First-principles data

At the OFR2 level, monoclinic In2AlGaS4 (space group Cm, monoclinic) shows an average electron effective mass of 0.28 m_e.
At the r2SCAN+rVV10 level, triclinic C13H15NO6 (space group P-1, triclinic) shows an average electron effective mass of 17.00 m_e.
According to PBEsol, a neutral Pb-on-Se antisite (site 3 of 3) in Pb5SSe3Te (space group Cm) (30-atom cell, from the pure elements) (remark: doubtful) has a formation energy of 2.85 eV.
According to r2SCAN0, η′-Cu6Sn5 has an elastic stiffness c33 of 162 GPa, an elastic stiffness c44 of 55.3 GPa and an elastic stiffness c66 of 57.8 GPa.